Calculated properties

Calculations on ordered Cs0.5Rb0.5LiZnO2 [#21] with optB88-vdW yield a calculated energy band gap of 2.5 eV.

With r2SCAN+U+rVV10, we obtain for Ag3MoBr6Cl2 [C2/m] a magnetic moment per atom of 0.1 μ_B/atom.

Calculations on Zr3Co2Rh [#65] with r²SCAN yield a Co atomic magnetic moment μ(Co) of 1.60 μB and a Rh atomic magnetic moment μ(Rh) of 0.19 μB.

Calculations on a neutral Y-site vacancy in Y4RhAl [#216] (24f site at (0.31, 0, 0), Y-rich conditions) with r²SCAN yield an E_f (unrelaxed) of 2.09 eV.

With r²SCAN, we obtain for Ni5CoS8 [F-43m] an elastic constant C11 of 153 GPa, an elastic constant C12 of 61.8 GPa and an elastic constant C44 of 52.0 GPa.

Calculations on V6CrRu5 [#71] with r²SCAN yield a shortest V–Cr bond length of 2.52 angstrom and a shortest V–Ru bond length of 2.56 angstrom.

With MACE-MPA-0 (machine-learned potential), we obtain for V3Te [#221] a softest optical mode frequency at q = 0 (negative if unstable) of -47.92 cm⁻¹.

With r2SCAN+rVV10, we obtain for an ultrathin sheet of ordered InTe0.5Se0.5 [#164] (2-layer slab) a surface electron affinity of 4.5 eV.

With r²SCAN, we obtain for Mn [#229] a density of electronic states at εF of 0.71 per eV per atom.

Calculations on the (001) face of Ag3SnSe2S2 [#5] (terminated by Ag over Se) with r2SCAN+rVV10 yield a WF of 5.5 eV.

With r2SCAN with HSE06 band edges, we obtain for O vacancy in BiPO4 [P21/m] (site 4f at 0.17 0.58 0.21, in the growth that favours it most) (remark: further charges may be stable) a defect formation energy E^f for a mid-gap Fermi level of 1.47 eV.

With Stillinger-Weber (force field), we obtain for Cd5HgTe6 [#157] an average volume per atom of 34 Å^3/atom.